DFT results

Task: estimate the PBEsol, at the ground state's structure result for tetragonal potassium calcium hydride (K2CaH4) [I4/mmm].
Answer: estimated depth of Ce³⁺'s 5d level below the conduction band 1.14 eV

Q: What does r2SCAN give for hexagonal intermetallic BaSrIn6 [P-6m2]?
A: The elastic constant (C11) is 32.5 GPa, the elastic constant (C12) is 28.0 GPa, the elastic constant (C13) is 26.7 GPa, the elastic constant (C33) is 60.8 GPa and the elastic constant (C44) is 15.2 GPa.

Q: What does rVV10 give for monoclinic C6Cl2N2S4 [P2_1/c] (-1.2% biaxial strain in the (001) plane)?
A: The energy relative to the unstrained cell is 0.460 meV/atom and the mean in-plane stress, positive in tension is -0.387 GPa.

Q: What does vdW-DF3-opt2 give for trigonal intermetallic InYAl4 [P-3m1]?
A: The density of states within about 0.4 eV of the Fermi level is 0.505 states/eV per atom.

Q: What does r2SCAN give for tetragonal intermetallic ZrZn2Sn [P4/mmm]?
A: The states at Fermi level with spin-orbit coupling is 0.26 per eV per atom.

Task: estimate the r2SCAN result for orthorhombic V3SiC [Cmcm].
Answer: net moment 0.00 μB/atom

Task: estimate the r2SCAN result for MgHf3N4 [Pm-3m].
Answer: field gradient Vzz (Mg) 0.00 ×10²¹ V/m², field gradient Vzz (Hf) 0.75 ×10²¹ V/m², field gradient's asymmetry (Hf) 0.00, quadrupole coupling size (Hf) 61.1 MHz and highest NQR line (Hf) 13.1 MHz

Q: What does r2SCAN give for Nb12AlSn3 [Pmmm]?
A: The volume is 18.4 Å³/atom.

Task: estimate the r2SCAN result for MgHf2ZrIr4 [R-3m].
Answer: magnetisation 0.12 T and spin polarisation at Fermi level -10 %

Q: What does LDA give for bromine replacing selenium (site 5 of 5) in trigonal Zr2Sn3S5Se5 [P3m1] (1 in 15) (remark: doubtful)?
A: The net spin moment of the cell is 0.000 μB and the largest spin moment on one atom is 0.000 μB.

Q: What does r²SCAN+rVV10 shifted to the HSE06 gap give for orthorhombic cesium gold vanadium sulfide (Cs2AuVS4) [Fddd]?
A: The calculated onset above band gap is 0.14 eV, the onset of direct absorption at 10 per μm is 2.53 eV, the direct absorption at 589 nm is 2.1 per μm and the efficiency of an ideal solar cell 0.5 μm thick by direct absorption is 19.1 %.

Q: What does r2SCAN give for NaBa3Sm3Si6O20 [Ama2] (remark: 4f levels left out)?
A: The switching barrier upper bound is 164 meV/atom, the polar well depth upper bound is 164 meV/atom, the ideal switching field upper bound is 853 MV/cm and the non-polar reference's energy above the crystal is 164 meV/atom.